Simulation summary

SnCdTlKTe4(010) in I222, slab thickness = 12.6 Å by MS1 → surface electron affinity χ 4.1 eV
In2PtCa in Cmcm by r2SCAN → average Bader charge of Ca 1.40 e, average Bader charge of Pt -1.59 e, average Bader charge of In 0.10 e
SnZnCu2Te2Se2 in C2 by HSE06 with spin-orbit coupling → offset of the lowest direct bandgap above the fundamental bandgap (HSE06 hybrid functional with spin–orbit interaction) 0.00 eV, HSE06 energy gap without minus with spin-orbit interaction 0.15 eV
BaMnO3 in P63cm, at 600 K by r2SCAN+U → percentage ratio of third-order to harmonic forces under classical thermal sampling 21, 4ph percentage of the scattering rate of heat-carrying modes 22, Wigner coherence term as a percentage of total κL 11
InZnSc2 in P4/mmm by r2SCAN → g(EF) 0.72 per eV per atom
a-Zr0.9Sn0.1O2/gallium nitride interface by r2SCAN with hybrid band edges (remark: a learned potential made the glass) → hole tunneling barrier 1.05 eV
PuCa2LiO6 in P21/c by r2SCAN+U → atomic volume 13 Å³/atom
BaAg2TiF8 in P2/m by r2SCAN → 2p orbital population per F atom (occupied states) 5.6, F 2p-band center vs. VBM (occupied states) -4.17 eV